With DFT-r2SCAN, we obtain for Mg8Pd2Sn (Imm2) a unscreened plasma energy of free electrons of 4.88 eV, a least unscreened plasma energy over polarisations of 4.39 eV, a lowest plasmon of 11.99 eV, a plasmonic quality −ε1/ε2 at 633 nm of 0.50, a sunlight absorbed by an opaque piece of 29 % and a daylight through a 10 nm film of 18 %.